Within G₀W₀@r2SCAN, rhombohedral Ga$_{2}$GeSe$_{2}$Si (space group #166) (start: r²SCAN) is found to have a least direct gap by G0W0 from r2SCAN of 1.41 eV and an excess of the least direct gap over the band gap by G0W0 from r2SCAN of 0.00 eV.

calcite (calcium carbonate) (start: r²SCAN) was studied in G₀W₀@r2SCAN, where its least direct gap by G0W0 from r2SCAN equals 9.17 eV and its excess of the least direct gap over the band gap by G0W0 from r2SCAN equals 0.32 eV.

rhombohedral InSbTe$_{3}$ (space group #160) (start: r²SCAN) was studied in G₀W₀@r2SCAN, where its least direct gap by G0W0 from r2SCAN equals 0.88 eV and its excess of the least direct gap over the band gap by G0W0 from r2SCAN equals 0.60 eV.